Simulation summary

Crystal, Space group, Theory, Phonon entropy Sph(50 K) [J/(mol K)], Phonon entropy Sph(100 K) [J/(mol K)], Phonon entropy Sph(200 K) [J/(mol K)], Phonon entropy Sph(298 K) [J/(mol K)], Phonon entropy Sph(600 K) [J/(mol K)], Phonon entropy Sph(1000 K) [J/(mol K)]
orthorhombic Ag2MnSiSe4, "Pmn21, No. 31", r2SCAN+rVV10, 65.6, 140.0, 248.8, 320.8, 455.2, 556.0